Calculated properties

According to HSE06, K5Np3O12 (P-62m) has a calculated gap of one spin of 3.60 eV.

According to HSE06, La4Co3O10 (Fmm2) has a calculated gap of one spin of 1.96 eV.

At the HSE06 level, CsNaMnSe3 (P2_1/m) shows a calculated gap of one spin of 2.78 eV.

According to HSE06, Cs3CaTc2O8 (P-3m1) has a calculated gap of one spin of 4.95 eV.